| Compound | Symmetry | Theory | Result |
|---|---|---|---|
| BaFeNiAs$_2$ | I-4m2, No. 119 | DFT (r2SCAN) | electrons per atom (filled shells, Ba 5p) 6.0; band centre from the Fermi level (filled shells, Ba 5p) -13.93 eV; electrons per atom (filled shells, Fe 3d) 6.7; band centre from the Fermi level (filled shells, Fe 3d) -2.87 eV; electrons per atom (filled shells, Ni 3d) 8.9; band centre from the Fermi level (filled shells, Ni 3d) -1.86 eV |
| TiNb2V2B6 | Cmmm | DFT (r2SCAN) | electrons per atom (filled shells, B 2p) 2.6; band centre from the Fermi level (filled shells, B 2p) -4.68 eV |
| Ba4ErRu3O12 | Cm | DFT (r2SCAN) | electrons per atom (filled shells, Ba 5p) 5.9; band centre from the valence band top (filled shells, Ba 5p) -12.30 eV; electrons per atom (filled shells, Er 5d) 1.3; band centre from the valence band top (filled shells, Er 5d) -4.01 eV; electrons per atom (filled shells, Ru 4d) 5.8; band centre from the valence band top (filled shells, Ru 4d) -4.33 eV |
| MnCr$_2$TeO$_8$ | Cmmm, No. 65 | r2SCAN+U | electrons per atom (filled shells, Te 5p) 1.2; band centre from the valence band top (filled shells, Te 5p) -7.22 eV; electrons per atom (filled shells, O 2p) 5.0; band centre from the valence band top (filled shells, O 2p) -4.13 eV |
| MnTe2O5 | Pbcn | r2SCAN+U | electrons per atom (filled shells, O 2p) 5.1; band centre from the valence band top (filled shells, O 2p) -3.94 eV |
| C$_{12}$H$_{18}$NiO$_4$ | P-1, No. 2 | r2SCAN+rVV10 | electrons per atom (filled shells, Ni 3d) 8.4; band centre from the valence band top (filled shells, Ni 3d) -1.21 eV; electrons per atom (filled shells, H 1s) 0.6; band centre from the valence band top (filled shells, H 1s) -5.84 eV; electrons per atom (filled shells, C 2p) 2.8; band centre from the valence band top (filled shells, C 2p) -5.89 eV |
| Au$_2$SiSb | R-3m, No. 166 | DFT (r2SCAN) | electrons per atom (filled shells, Au 5d) 9.5; band centre from the Fermi level (filled shells, Au 5d) -5.24 eV; electrons per atom (filled shells, Si 3p) 2.9; band centre from the Fermi level (filled shells, Si 3p) -4.01 eV; electrons per atom (filled shells, Sb 5s) 1.9; band centre from the Fermi level (filled shells, Sb 5s) -9.17 eV |
| Ag$_5$GeO$_4$ | P2$_1$/c, No. 14 | DFT (r2SCAN) | electrons per atom (filled shells, Ag 4d) 9.8; band centre from the valence band top (filled shells, Ag 4d) -2.78 eV; electrons per atom (filled shells, Ge 4s) 0.5; band centre from the valence band top (filled shells, Ge 4s) -7.63 eV; electrons per atom (filled shells, Ge 4p) 1.0; band centre from the valence band top (filled shells, Ge 4p) -4.82 eV |
| CuAg$_4$Au$_4$ | I4/mmm, No. 139 | DFT (r2SCAN) | electrons per atom (filled shells, Cu 3d) 9.8; band centre from the Fermi level (filled shells, Cu 3d) -2.32 eV; electrons per atom (filled shells, Ag 4d) 9.9; band centre from the Fermi level (filled shells, Ag 4d) -4.75 eV; electrons per atom (filled shells, Au 5d) 9.8; band centre from the Fermi level (filled shells, Au 5d) -4.35 eV |
| Rh$_4$Si$_3$As | Pm, No. 6 | DFT (r2SCAN) | electrons per atom (filled shells, Rh 4d) 8.3; band centre from the Fermi level (filled shells, Rh 4d) -3.14 eV; electrons per atom (filled shells, Si 3p) 2.6; band centre from the Fermi level (filled shells, Si 3p) -4.08 eV; electrons per atom (filled shells, As 4s) 1.6; band centre from the Fermi level (filled shells, As 4s) -12.15 eV |
| Zn2CrSbO6 | P21/m | r2SCAN+U | electrons per atom (filled shells, Zn 3d) 9.9; band centre from the valence band top (filled shells, Zn 3d) -5.17 eV; electrons per atom (filled shells, Cr 3d) 4.1; band centre from the valence band top (filled shells, Cr 3d) -2.13 eV; electrons per atom (filled shells, Sb 5s) 0.7; band centre from the valence band top (filled shells, Sb 5s) -9.17 eV |
| MgPt$_6$Ga$_8$ | R-3, No. 148 | DFT (r2SCAN) | electrons per atom (filled shells, Pt 5d) 9.0; band centre from the Fermi level (filled shells, Pt 5d) -3.94 eV; electrons per atom (filled shells, Ga 4s) 1.1; band centre from the Fermi level (filled shells, Ga 4s) -7.24 eV; electrons per atom (filled shells, Ga 4p) 2.1; band centre from the Fermi level (filled shells, Ga 4p) -4.22 eV |
| V$_3$RuRh$_6$ | P2$_1$/m, No. 11 | DFT (r2SCAN) | electrons per atom (filled shells, V 3d) 3.8; band centre from the Fermi level (filled shells, V 3d) -2.12 eV; electrons per atom (filled shells, Ru 4d) 7.2; band centre from the Fermi level (filled shells, Ru 4d) -3.13 eV; electrons per atom (filled shells, Rh 4d) 8.2; band centre from the Fermi level (filled shells, Rh 4d) -3.24 eV |
| LaPd$_2$ZnAl | I-4m2, No. 119 | DFT (r2SCAN) | electrons per atom (filled shells, Zn 3d) 10; band centre from the Fermi level (filled shells, Zn 3d) -7.45 eV; electrons per atom (filled shells, Al 3p) 2.3; band centre from the Fermi level (filled shells, Al 3p) -3.09 eV |
| Ca$_4$MgAu | F-43m, No. 216 | DFT (r2SCAN) | electrons per atom (filled shells, Au 5d) 9.9; band centre from the Fermi level (filled shells, Au 5d) -4.87 eV |
| CaSnB12 | Fm-3m | DFT (r2SCAN) | electrons per atom (filled shells, Sn 5s) 1.9; band centre from the valence band top (filled shells, Sn 5s) -4.99 eV; electrons per atom (filled shells, Sn 5p) 1.0; band centre from the valence band top (filled shells, Sn 5p) -5.54 eV; electrons per atom (filled shells, B 2p) 2.5; band centre from the valence band top (filled shells, B 2p) -4.63 eV |